According to DFT-HSE06, NbP2S8(101) (space group P-4n2, #118) (terminated by 2 S over S, S, S, P (out of PS) and S, from the bulk band edges) has a CBM depth below vacuum of 4.17 eV.

According to DFT-HSE06, AgCd2GaS2Se2(010) (space group Cm, #8) (terminated by AgCd2GaS2Se2 over AgCd2GaS2Se2, from the bulk band edges) has a CBM depth below vacuum of 4.95 eV.

At the TM level, a slab model of the (010) surface of KLi2Sb (ca. 14 Å thick, in the ordered crystal's own setting, outermost Li sites occupied by Na) shows a CBM depth below vacuum of 1.57 eV.

At the DFT-HSE06 level, BBaMnO4(101) (space group Pnma, #62) (terminated by O (out of BaO3) over B, Ba, BaO2 (out of BaO3) and O, from the bulk band edges) shows a CBM depth below vacuum of 1.61 eV.

At the DFT-HSE06 level, SbScTe3(001) (space group Pnma, #62) (terminated by Te over Sb, from the bulk band edges) shows a CBM depth below vacuum of 4.09 eV.

According to DFT-HSE06, the (01-12) surface of Cs3Zr7BCl20 (space group R-3c) (ending in Cl over Cl, from the bulk band edges) has a CBM depth below vacuum of 2.79 eV.

At the r2SCAN+rVV10 level, Rb2Se2(11-20) (space group P-62m, #189) (terminated by 2 Rb over Rb and 6 Se, from the bulk band edges) shows a CBM depth below vacuum of 1.82 eV.

According to DFT-HSE06, Co(dca)2(010) (space group Pnnm, #58) (terminated by N over 2 C, from the bulk band edges) has a CBM depth below vacuum of 3.61 eV.

According to r2SCAN+U, NiO5Ti2(001) (space group Cmcm, #63) (terminated by NiO over O, from the bulk band edges) has a CBM depth below vacuum of 2.93 eV.

According to DFT-r2SCAN, the (100) surface of HgZn2Te3 (space group I-4m2) (4.4 Å film) has a CBM depth below vacuum of 3.44 eV.

At the DFT-r2SCAN level, Ba2O3Sr(101) (space group Immm, #71) (terminated by BaO over SrO, from the bulk band edges) shows a CBM depth below vacuum of 0.59 eV.

According to DFT-r2SCAN, a 2D sheet of vanadium tribromide (using the VCl3 cell parameters) has a CBM depth below vacuum of 5.64 eV.

According to DFT-HSE06, Ba3HfO9Sn2(01-12) (space group P-3m1, #164) (terminated by half a plane of O over BaSnO, 2 O and BaHfO, from the bulk band edges) has a CBM depth below vacuum of 2.38 eV.

According to DFT-HSE06, α-diarsenic tritelluride(001) (terminated by As over Te, from the bulk band edges) has a CBM depth below vacuum of 4.12 eV.

According to DFT-r2SCAN, the (110) surface of AgInS2 (space group Pna21) (ending in AgS over AgS and InS, from the bulk band edges) has a CBM depth below vacuum of 5.39 eV.

At the DFT-r2SCAN level, AgO8V3(001) (space group P21/m, #11) (terminated by O over V, from the bulk band edges) shows a CBM depth below vacuum of 6.81 eV.

According to DFT-HSE06, La2NbO5(101) (space group I4/m, #87) (terminated by O over La, from the bulk band edges) has a CBM depth below vacuum of 3.01 eV.

According to DFT-r2SCAN, the (001) surface of Bi4Ta2O11 (space group P-1) (ending in half a plane of O over O, from the bulk band edges) has a CBM depth below vacuum of 3.62 eV.

According to DFT-r2SCAN, As2Ba2O2Zn3(101) (space group I4/mmm, #139) (terminated by As over Zn, from the bulk band edges) has a CBM depth below vacuum of 3.17 eV.

According to DFT-r2SCAN, beta-silver vanadium trioxide(100) (space group Cm, #8) (terminated by half a plane of Ag over O and O, from the bulk band edges) has a CBM depth below vacuum of 4.83 eV.

According to DFT-HSE06, barium samarium niobate(100) (space group Fm-3m, #225) (terminated by O over 2 Ba, from the bulk band edges) (remark: 4f levels left out) has a CBM depth below vacuum of 0.63 eV.

According to DFT-r2SCAN, the (100) surface of MnAg3S4 (space group I-42m) (5.6 Å film) has a CBM depth below vacuum of 5.37 eV.

At the DFT-r2SCAN level, the (110) surface of CsBeAsO4 (space group Pna21) (ending in half a plane of O over 2 Cs, from the bulk band edges) shows a CBM depth below vacuum of 1.31 eV.

According to DFT-HSE06, platinous sulfide(001) (space group P42/mmc, #131) (terminated by half a plane of Pt over S, from the bulk band edges) has a CBM depth below vacuum of 4.82 eV.

At the DFT-HSE06 level, Ca3Sn2Sr(011) (space group Pmc21, #26) (terminated by SrSn over Ca, from the bulk band edges) shows a CBM depth below vacuum of 2.58 eV.

At the DFT-HSE06 level, dirubidium uranium hexafluoride(021) (space group Cmcm, #63) (terminated by F over Rb and 2 F, from the bulk band edges) shows a CBM depth below vacuum of 1.84 eV.

According to DFT-HSE06, the (010) surface of Sr3BiAlO6 (space group P21/c) (ending in O over SrBi, from the bulk band edges) has a CBM depth below vacuum of 0.67 eV.

According to DFT-r2SCAN, a 2D sheet of SeTeZr (space group P63mc, #186) (2-layer-thick film) has a CBM depth below vacuum of 4.95 eV.

According to DFT-HSE06, Al4O7Zn(110) (space group C2/c, #15) (terminated by O over Al, from the bulk band edges) has a CBM depth below vacuum of 2.18 eV.

At the DFT-PBEsol level, AgO8P3(110) (space group C2/m, #12) (4.1-Å-thick slab) shows a CBM depth below vacuum of 3.83 eV.

At the HSE12s level, Ca5S4Se(110) (space group C2/m, #12) (7.6-Å-thick slab) shows a CBM depth below vacuum of 2.26 eV.

At the DFT-HSE06 level, AgF6NiZn(10-2) (space group C2/c, #15) (terminated by F over 2 F, F, AgZnNi and 2 F, from the bulk band edges) shows a CBM depth below vacuum of 6.07 eV.